Compound  Symmetry  Method  Result
CuU3O10  P-1  r2SCAN  average self-force constant of Cu 168 N/m; average self-force constant of U 649 N/m; average self-force constant of O 179 N/m
ZrMo2O8  C2/m  r2SCAN+rVV10  average self-force constant of Zr 306 N/m; average self-force constant of Mo 917 N/m; average self-force constant of O 257 N/m
SrCuO2(O2)  P-1  r2SCAN  average self-force constant of Sr 106 N/m; average self-force constant of Cu 407 N/m; average self-force constant of O 241 N/m
BaLa2MnS5  I4/mcm  r2SCAN  average self-force constant of Ba 43 N/m; average self-force constant of La 112 N/m; average self-force constant of Mn 139 N/m; average self-force constant of S 94 N/m
AlPO4·2H2O  P21/c  r2SCAN  average self-force constant of Al 324 N/m; average self-force constant of H 256 N/m; average self-force constant of P 1044 N/m; average self-force constant of O 451 N/m
CoSnS  P21/c  r2SCAN  average self-force constant of Co 216 N/m; average self-force constant of Sn 140 N/m; average self-force constant of S 191 N/m
NiAuF6  R-3  r2SCAN+U  average self-force constant of Ni 232 N/m; average self-force constant of Au 626 N/m; average self-force constant of F 128 N/m
Sr2Al6O11  Pnnm  r2SCAN  average self-force constant of Sr 98 N/m; average self-force constant of Al 427 N/m; average self-force constant of O 279 N/m
Na4BiPu3S8  R-3m  r2SCAN  average self-force constant of Na 28 N/m; average self-force constant of Bi 95 N/m; average self-force constant of Pu 140 N/m; average self-force constant of S 83 N/m
MnPO4  Pnma  r2SCAN+U  average self-force constant of Mn 315 N/m; average self-force constant of P 954 N/m; average self-force constant of O 346 N/m
MgAl2TeS6  C2/c  r2SCAN  average self-force constant of Mg 85 N/m; average self-force constant of Al 195 N/m; average self-force constant of Te 148 N/m; average self-force constant of S 135 N/m
Sr3NiPtO6  R-3c  r2SCAN+U  average self-force constant of Sr 125 N/m; average self-force constant of Ni 106 N/m; average self-force constant of Pt 721 N/m; average self-force constant of O 171 N/m
bixbyite-type Tm2S3  -  r2SCAN  average self-force constant of Tm 143 N/m; average self-force constant of S 119 N/m
Ag3NbS4  P-43m  r2SCAN+rVV10  average self-force constant of Ag 68 N/m; average self-force constant of Nb 360 N/m; average self-force constant of S 146 N/m
K2Se2  P-62m  r2SCAN+rVV10  average self-force constant of K 34 N/m; average self-force constant of Se 80 N/m
Hg3S2F2  I213  r2SCAN  average self-force constant of Hg 118 N/m; average self-force constant of S 157 N/m; average self-force constant of F 23 N/m
ZrFe4Si2  Pnnm  r2SCAN  average self-force constant of Zr 127 N/m; average self-force constant of Fe 185 N/m; average self-force constant of Si 187 N/m
MgMnGa2O6  R3  r2SCAN+U  average self-force constant of Mg 184 N/m; average self-force constant of Mn 485 N/m; average self-force constant of Ga 269 N/m; average self-force constant of O 242 N/m
Ba2LaWO6  C2/m  r2SCAN+U  average self-force constant of Ba 85 N/m; average self-force constant of La 218 N/m; average self-force constant of W 487 N/m; average self-force constant of O 149 N/m
CdS2O3·2H2O  P21/c  r2SCAN+rVV10  average self-force constant of Cd 111 N/m; average self-force constant of H 269 N/m; average self-force constant of S 613 N/m; average self-force constant of O 445 N/m
AgPtIrO6  P-31c  r2SCAN  average self-force constant of Ag 104 N/m; average self-force constant of Pt 629 N/m; average self-force constant of Ir 647 N/m; average self-force constant of O 218 N/m
Ti6CN  P-31c  r2SCAN  average self-force constant of Ti 173 N/m; average self-force constant of C 225 N/m; average self-force constant of N 233 N/m
AgCuCdGeSe4  I-4  r2SCAN+rVV10  average self-force constant of Ag 57 N/m; average self-force constant of Cu 70 N/m; average self-force constant of Cd 77 N/m; average self-force constant of Ge 189 N/m; average self-force constant of Se 130 N/m
CaFe2Sb2(PO4)6  R-3  r2SCAN+U  average self-force constant of Ca 88 N/m; average self-force constant of Fe 271 N/m; average self-force constant of Sb 634 N/m; average self-force constant of P 1005 N/m; average self-force constant of O 361 N/m
Cu2Al2TeS3  C2  r2SCAN  average self-force constant of Cu 59 N/m; average self-force constant of Al 179 N/m; average self-force constant of Te 162 N/m; average self-force constant of S 158 N/m
PdPt4S8  R-3m  r2SCAN  average self-force constant of Pd 52 N/m; average self-force constant of Pt 314 N/m; average self-force constant of S 155 N/m
La2Be2O5  C2/c  r2SCAN  average self-force constant of La 203 N/m; average self-force constant of Be 248 N/m; average self-force constant of O 196 N/m
BaY2PdO5  P4/mbm  r2SCAN  average self-force constant of Ba 94 N/m; average self-force constant of Y 212 N/m; average self-force constant of Pd 403 N/m; average self-force constant of O 167 N/m
Sr2Mn3Sb2O2  I4/mmm  r2SCAN  average self-force constant of Sr 83 N/m; average self-force constant of Mn 106 N/m; average self-force constant of Sb 122 N/m; average self-force constant of O 87 N/m
β-MoB  Cmcm  r2SCAN  average self-force constant of Mo 281 N/m; average self-force constant of B 211 N/m
Sr3MnTiO7  I4mm  r2SCAN+U  average self-force constant of Sr 122 N/m; average self-force constant of Mn 349 N/m; average self-force constant of Ti 343 N/m; average self-force constant of O 168 N/m
LaAuIn  P-62m  r2SCAN  average self-force constant of La 83 N/m; average self-force constant of Au 69 N/m; average self-force constant of In 78 N/m